DFT results

- KLaSn2O6 (P4/mmm): DFT-r2SCAN volume of the unit cell (Z = 1) 134.3 Å³
- ZrVCo (Imma): PET-OMat-S (machine-learned potential) unit cell volume 181.2 Å³, number of formula units Z 4
- ZrHfTiO (Immm): DFT-r2SCAN unit cell volume 256.8 Å³, number of atoms in the cell 16, volume per atom 16.05 Å³
- SnS2 (Fd-3m): DFT-PBEsol unit cell volume 1110 Å³, number of formula units Z 16, volume per atom 23.12 Å³
- WOSe3 (P2/c): r2SCAN+rVV10 volume of the conventional unit cell 451.0 Å³, number of formula units Z 4
- KHO (P21/c): MACE-MPA-0+D3(BJ) (machine-learned potential) volume of the unit cell 163.9 Å³, number of formula units Z 4
- GeS (Cmcm): r2SCAN+D4 cell volume 193.4 Å³, number of formula units Z 4, volume per atom 24.18 Å³
- K5Y2Si4O13F (P21/m): DFT-r2SCAN cell volume (Z = 2) 741.5 Å³, volume per atom 14.83 Å³
- YAuSi (P-6m2): DFT-r2SCAN unit cell volume (Z = 1) 62.34 Å³, volume per atom 20.78 Å³
- Y6NiAl2 (Immm): DFT-PBE volume of the unit cell (36 atoms) 954.0 Å³
- LaAg(IO3)4 (Cc): r2SCAN+rVV10 volume of the conventional unit cell 2285 Å³, number of atoms in the cell 144, volume per atom 15.87 Å³
- BaLa5Ir3 (C2/m): DFT-r2SCAN conventional cell volume (36 atoms) 1275 Å³, volume per atom 35.43 Å³
- PbSi3O8 (Immm): DFT-r2SCAN volume of the unit cell 223.2 Å³, number of formula units Z 2
- MgHgZn3S5 (Imm2): WC cell volume V 419.7 Å³, number of formula units Z 2
- HfTiNbC3 (I4mm): DFT (LDA) unit cell volume 131.6 Å³, number of atoms in the cell 12, volume per atom 10.97 Å³
- YCoC (P42/mmc): DFT-r2SCAN unit cell volume (Z = 2) 91.62 Å³
- TaMo (Cmmm): DFT-r2SCAN unit-cell volume (Z = 2) 66.75 Å³
- La4BiSbS4 (P4/mmm): MACE-MPA-0 (machine-learned potential) unit-cell volume 304.0 Å³, number of atoms in the cell 10
- MnFe3Al2 (P-3m1): DFT-PBEsol (remark: doubtful) unit cell volume (12 atoms) 133.7 Å³, volume per atom 11.14 Å³
- CsFeRuAs2 (P4/nmm): DFT-r2SCAN cell volume V 243.8 Å³, number of atoms in the cell 10, volume per atom 24.38 Å³
- AgZrZn2 (P4/mmm): PET-MAD-S 1.6 (machine-learned potential) volume of the unit cell (4 atoms) 67.55 Å³, volume per atom 16.89 Å³
- Ba2Co2O5 (P4/mmm): r2SCAN+U unit-cell volume (Z = 1) 126.4 Å³
- Na4SeS (P4/mmm): DFT-r2SCAN cell volume V 146.9 Å³, number of formula units Z 1
- Pb2GeSe3 (P-3m1): DFT-PBE unit cell volume 166.2 Å³, number of formula units Z 1
- Ca2RhIr3As4 (P-4m2): DFT-r2SCAN cell volume V (Z = 1) 180.3 Å³
- HfSbTe (Immm): DFT-r2SCAN unit cell volume 305.2 Å³, number of atoms in the cell 12
- NiOsAl2 (P4/mmm): DFT (LDA) unit-cell volume 49.42 Å³, number of atoms in the cell 4, volume per atom 12.35 Å³
- Pb3O4 (P42/mbc): DFT (LDA) unit cell volume (28 atoms) 499.5 Å³
- B5N2P2As (R3m): PET-OMat-S (machine-learned potential) unit cell volume (hexagonal axes, 30 atoms) 296.0 Å³, volume per atom 9.866 Å³
- MgLaCo2P2 (P-3m1): DFT-HSE06 cell volume (Z = 1) 92.40 Å³
- Sn2Ge5Pb (P3m1): DFT-PBEsol cell volume (Z = 1) 222.0 Å³, volume per atom 27.75 Å³
- LiMnScWO6 (R3): DFT-HSE06 unit cell volume (hexagonal axes) 332.7 Å³, number of atoms in the cell 30